{"formula": "La2Mg4NiPd", "sg": "Amm2", "xc": "r2SCAN meta-GGA", "formation energy relative to the convex hull [meV/atom]": 3, "E_coh [eV atom⁻¹]": 3.30, "DOS at the Fermi level [per eV per atom]": 0.56, "bare electronic specific heat coefficient γ [mJ/(mol K²)]": 10.56, "mass density [g cm⁻³]": 4.86}
{"formula": "Th3Ga2", "sg": "P4/mbm", "xc": "r2SCAN meta-GGA", "formation energy relative to the convex hull [meV/atom]": 29, "E_coh [eV atom⁻¹]": 5.16, "DOS at the Fermi level [per eV per atom]": 1.01, "bare electronic specific heat coefficient γ [mJ/(mol K²)]": 11.85, "mass density [g cm⁻³]": 10.2, "DFT+SOC formation energy [eV atom⁻¹]": -0.471}
{"formula": "ThCr2Si2-type SrCo2Si2", "xc": "r2SCAN meta-GGA", "formation energy relative to the convex hull [meV/atom]": 0.0, "E_coh [eV atom⁻¹]": 4.57, "DOS at the Fermi level [per eV per atom]": 0.32, "bare electronic specific heat coefficient γ [mJ/(mol K²)]": 3.70, "mass density [g cm⁻³]": 5.26}
{"formula": "La2Au2Ge3", "sg": "Cmcm", "xc": "r2SCAN meta-GGA", "formation energy relative to the convex hull [meV/atom]": 55, "E_coh [eV atom⁻¹]": 4.55, "DOS at the Fermi level [per eV per atom]": 0.25, "bare electronic specific heat coefficient γ [mJ/(mol K²)]": 4.20, "mass density [g cm⁻³]": 9.42, "DFT+SOC formation energy [eV atom⁻¹]": -0.790}
{"formula": "Cu8Al2Si", "sg": "C2/m", "xc": "r2SCAN meta-GGA", "formation energy relative to the convex hull [meV/atom]": 32, "E_coh [eV atom⁻¹]": 4.05, "DOS at the Fermi level [per eV per atom]": 0.25, "bare electronic specific heat coefficient γ [mJ/(mol K²)]": 6.4, "mass density [g cm⁻³]": 7.43}
{"formula": "Ba2Fe4CP3", "sg": "Amm2", "xc": "r2SCAN meta-GGA", "formation energy relative to the convex hull [meV/atom]": 104, "E_coh [eV atom⁻¹]": 4.61, "DOS at the Fermi level [per eV per atom]": 0.33, "bare electronic specific heat coefficient γ [mJ/(mol K²)]": 7.9, "mass density [g cm⁻³]": 5.61}
{"formula": "SrCo2GeAs", "sg": "I4mm", "xc": "r2SCAN meta-GGA", "formation energy relative to the convex hull [meV/atom]": 80, "E_coh [eV atom⁻¹]": 4.08, "DOS at the Fermi level [per eV per atom]": 0.44, "bare electronic specific heat coefficient γ [mJ/(mol K²)]": 5.20, "mass density [g cm⁻³]": 6.58}
{"formula": "ZrIrP", "sg": "Pnma", "xc": "r2SCAN meta-GGA", "formation energy relative to the convex hull [meV/atom]": 0.0, "E_coh [eV atom⁻¹]": 6.66, "DOS at the Fermi level [per eV per atom]": 0.13, "bare electronic specific heat coefficient γ [mJ/(mol K²)]": 0.93, "mass density [g cm⁻³]": 11.32, "DFT+SOC formation energy [eV atom⁻¹]": -1.246}
{"formula": "TiCu2P2", "sg": "P-3m1", "xc": "r2SCAN meta-GGA", "formation energy relative to the convex hull [meV/atom]": 0.0, "E_coh [eV atom⁻¹]": 4.45, "DOS at the Fermi level [per eV per atom]": 0.18, "bare electronic specific heat coefficient γ [mJ/(mol K²)]": 2.10, "mass density [g cm⁻³]": 5.52}
{"formula": "Nb3W5", "sg": "Im-3m", "xc": "r2SCAN meta-GGA", "formation energy relative to the convex hull [meV/atom]": 12, "E_coh [eV atom⁻¹]": 7.44, "DOS at the Fermi level [per eV per atom]": 0.44, "bare electronic specific heat coefficient γ [mJ/(mol K²)]": 8.32, "mass density [g cm⁻³]": 15.04, "DFT+SOC formation energy [eV atom⁻¹]": -0.037}
{"formula": "Au3SnBi2", "sg": "Cmcm", "xc": "r2SCAN+rVV10", "formation energy relative to the convex hull [meV/atom]": 0.0, "E_coh [eV atom⁻¹]": 3.38, "DOS at the Fermi level [per eV per atom]": 0.39, "bare electronic specific heat coefficient γ [mJ/(mol K²)]": 5.52, "mass density [g cm⁻³]": 12.81, "DFT+SOC formation energy [eV atom⁻¹]": -0.027}
{"formula": "Sr3AgZn3", "sg": "C2/m", "xc": "r2SCAN meta-GGA", "formation energy relative to the convex hull [meV/atom]": 23, "E_coh [eV atom⁻¹]": 2.03, "DOS at the Fermi level [per eV per atom]": 0.72, "bare electronic specific heat coefficient γ [mJ/(mol K²)]": 11.83, "mass density [g cm⁻³]": 4.74}
{"formula": "Zr4Al11Ge", "sg": "Pmmm", "xc": "r2SCAN meta-GGA", "formation energy relative to the convex hull [meV/atom]": 22, "E_coh [eV atom⁻¹]": 4.63, "DOS at the Fermi level [per eV per atom]": 0.29, "bare electronic specific heat coefficient γ [mJ/(mol K²)]": 11.0, "mass density [g cm⁻³]": 4.44}
{"formula": "Y6C2NS3", "sg": "C2/m", "xc": "r2SCAN meta-GGA", "formation energy relative to the convex hull [meV/atom]": 5, "E_coh [eV atom⁻¹]": 6.22, "DOS at the Fermi level [per eV per atom]": 0.16, "bare electronic specific heat coefficient γ [mJ/(mol K²)]": 4.6, "mass density [g cm⁻³]": 4.98}
{"formula": "Tm5Ir2", "sg": "C2/c", "xc": "r2SCAN meta-GGA", "remark": "4f levels left out", "formation energy relative to the convex hull [meV/atom]": 0.0, "DOS at the Fermi level [per eV per atom]": 0.79, "bare electronic specific heat coefficient γ [mJ/(mol K²)]": 13.09, "mass density [g cm⁻³]": 11.83, "DFT+SOC formation energy [eV atom⁻¹]": -0.812}
{"formula": "Cr2FeRhN", "sg": "Pmm2", "xc": "r2SCAN meta-GGA", "formation energy relative to the convex hull [meV/atom]": 177, "E_coh [eV atom⁻¹]": 4.64, "DOS at the Fermi level [per eV per atom]": 0.61, "bare electronic specific heat coefficient γ [mJ/(mol K²)]": 7.25, "mass density [g cm⁻³]": 7.79}